Computed values

## lanthanum diselenide [P4/nmm]
r2SCAN+rVV10 results
optical absorption per unit volume of a small spherical particle in water between 400 and 700 nm: 19 μm²/μm³
optical absorption per unit volume of a small spherical particle in water between 700 and 1350 nm: 10 μm²/μm³

## Cd1 O32 Pb7 Ti12 [Cm], (010) surface plane
r2SCAN+rVV10 results
surface formation energy: 1.24 J m⁻²

## GaSe₀.₁₀₄S₀.₈₉₆ [P6₃/mmc], disordered solid solution
r2SCAN+rVV10 results
volume per atom: 21.9 Å³ per atom

## wurtzite-kesterite copper zinc silicon sulfide, +2% strain applied along the [100] axis
r2SCAN+D3(BJ) results
⟨ε∞⟩: 6.749
polarization-averaged long-wavelength refractive index: 2.598

## Cs4 Pb3 Sn1 [P4̄3n], temperature: 300
r²SCAN results
κL along c at 300 K (r2SCAN-BTE): 0.19 W/(m K)

## Cu3 Ge4 Pd1 Sr2 [P4̄m2]
r²SCAN results
volume per atom: 18.8 Å³ per atom

## Ag1 Au1 Cs2 F6 [I4/mmm]
r2SCAN+D3(BJ) results
harmonic mean of the directional hole effective masses: 1.411 m_e

## TaAg2In [F-43m]
PBEsol results
B0: 133 GPa

## chalcopyrite ZnSnP2 [I-42d], electrons
HSE06 + spin-orbit coupling results
Seebeck coefficient at 300 K and a carrier concentration of 1e+18 cm⁻³: -222 μV K⁻¹
Seebeck coefficient at 300 K and a carrier concentration of 1e+19 cm⁻³: -96 μV K⁻¹
Seebeck coefficient at 300 K and a carrier concentration of 1e+20 cm⁻³: -109 μV K⁻¹
Seebeck coefficient at 300 K and a carrier concentration of 1e+21 cm⁻³: -53 μV K⁻¹

## a-Al₂₅Hf₁₂.₅O₆₂.₅ (at.%), Cd_Hf, site average, EF = 0 at the VBM, chemical potentials from bulk hcp Cd and hcp Hf
r²SCAN results
remark: the same calculation in HSE06 failed its lab check; a learned potential made the glass
E_f (q = 0): 9.41 eV
E_f (q = -1): 10.67 eV
E_f (q = -2): 11.35 eV

## CuZnGaF6 [P-31c]
r²SCAN results
Bader partial charge averaged over Cu sites: 0.88 e
Bader partial charge averaged over Zn sites: 1.51 e
Bader partial charge averaged over Ga sites: 2.18 e
Bader partial charge averaged over F sites: -0.76 e

## YBiO3 [R3c]
rev-vdW-DF2 results
volume per atom: 15.6 Å³ per atom